Simulation summary

crystal; symmetry; theory; result
δ-WN; P-6m2; LDA; unit-cell volume (2 atoms) 19.83 Å³
orthorhombic Cu2O3Sr; #59; PET-MAD-S 1.6 (machine-learned potential); "unit-cell volume (12 atoms) 158.2 Å³; volume per atom 13.18 Å³"
Cs5RbCl2Br4; C2/m; PBEsol; unit cell volume (24 atoms) 1050 Å³
tetragonal GaMoSb; #129; r²SCAN; "unit cell volume 107.0 Å³; number of formula units Z 2"
monoclinic Cd3MgS2Te4Zn2; #8; PBEsol; "unit-cell volume 677.5 Å³; number of atoms in the cell 24"
Sc2OsSi2; P4/mbm; r²SCAN; "unit cell volume 164.2 Å³; number of atoms in the cell 10"
orthorhombic K2O7Si3; #36; r²SCAN; volume of the conventional unit cell (48 atoms) 782.9 Å³
monoclinic Mg3O8SiZn3; #12; SevenNet-l3i5 (machine-learned potential); "volume of the unit cell 307.9 Å³; number of formula units Z 2"
hexagonal Ga4Pt6Sr; #187; r²SCAN; "unit cell volume 184.0 Å³; number of atoms in the cell 11; volume per atom 16.73 Å³"
hexagonal Al3Lu2Os; #194; r²SCAN; "volume of the unit cell 218.2 Å³; number of formula units Z 2; volume per atom 18.18 Å³"
trigonal TiW2; #164; EAM (force field); "cell volume V 49.93 Å³; number of formula units Z 1; volume per atom 16.64 Å³"
orthorhombic SSe2TeZn4; #25; PBEsol; "unit cell volume 182.3 Å³; number of atoms in the cell 8; volume per atom 22.79 Å³"